First-principles data

Compound & Symmetry & Case & Functional & Remark & Lattice thermal conductivity in its best direction at 300 K by the Boltzmann equation in r2SCAN+U [W/(m K)] & Mean lattice thermal conductivity with one isotope of each element at 300 K by the Boltzmann equation in r2SCAN+U [W/(m K)] & Lattice thermal conductivity along a at 300 K by the Boltzmann equation in r2SCAN+U [W/(m K)] & Lattice thermal conductivity along b at 300 K by the Boltzmann equation in r2SCAN+U [W/(m K)] & Lattice thermal conductivity along c at 300 K by the Boltzmann equation in r2SCAN+U [W/(m K)] \\
\hline
Bi3 Mn1 Ni2 O15 P3 & P-1, #2 & temperature: 300 & r2SCAN+U & without scattering by spins & 3.43 & 3.00 & 2.82 & 3.04 & 2.98 \\
Hf1 Mg12 O18 V4 & P2/m, #10 & temperature: 300 & r2SCAN+U & without scattering by spins & 19.24 & 14.04 & 13.55 & 19.24 & 6.94 \\